Calculated properties

| formula | symmetry | system | functional | result |
|---|---|---|---|---|
| CGaV₂ | R3m | - | PET-OMat-S (machine-learned potential) | lowest q = 0 optical phonon frequency ν_opt (minus sign if imaginary) 127.9 1/cm |
| rock-salt hafnium carbide | - | uniaxially strained by +1.5% along [110], zero transverse strain | DFT (r2SCAN) | lowest q = 0 optical phonon frequency ν_opt (minus sign if imaginary) 395.1 1/cm; EPC constant λ 0.204; 300 K electron mean free path 21.88 nm |
| ordered ZnSi₀.₅Ge₀.₅P₀.₅As₁.₅ | P1 | - | DFT (r2SCAN) | lowest q = 0 optical phonon frequency ν_opt (minus sign if imaginary) 82.93 1/cm |
| Ag₂BaS₂Se₂Sn | C2 | - | DFT (PBEsol) | lowest q = 0 optical phonon frequency ν_opt (minus sign if imaginary) 34.56 1/cm |
| MgNZr₃ | Pmmm | uniaxial strain ε = -2.4% along [100] | DFT (PBEsol) | lowest q = 0 optical phonon frequency ν_opt (minus sign if imaginary) 124.8 1/cm |
| NiAs-type aluminum arsenide | - | under biaxial strain of -1.2% in the (0001) plane | DFT (PBEsol) | lowest q = 0 optical phonon frequency ν_opt (minus sign if imaginary) 152.2 1/cm |
| Ti5Ni3 | P4/mmm | - | EAM (force field) | lowest q = 0 optical phonon frequency ν_opt (minus sign if imaginary) 89.85 1/cm |
| ordered Cd₀.₂Zn₀.₈S₀.₂Se₀.₈ | R3m | - | DFT (r2SCAN) | lowest q = 0 optical phonon frequency ν_opt (minus sign if imaginary) 30.79 1/cm; average lattice thermal conductivity at room temperature 6.383 W/m-K; κ_lat ⊥ c at room temperature 7.294 W/m-K; average lattice thermal conductivity of the isotopically pure crystal at room temperature 6.575 W/m-K |